Calculated properties

r2SCAN meta-GGA gives CuFe3O6 in R32 a unit-cell volume (hexagonal axes) of 592.8 Å³, a number of atoms in the cell of 60 and a volume per atom of 9.880 Å³.

PET-OMat-S (machine-learned potential) predicts that Li3Pt3Ca2Sr4 in No. 1 has a volume of the unit cell (Z = 1) of 374.8 Å³.

r2SCAN meta-GGA gives ZnGeN2 in No. 160 a volume of the conventional unit cell (hexagonal axes) of 138.4 Å³ and a number of formula units Z of 3.

DFT (PBEsol) gives Ta2TiMgO8 in No. 3 a cell volume (Z = 1) of 131.1 Å³ and a volume per atom of 10.93 Å³.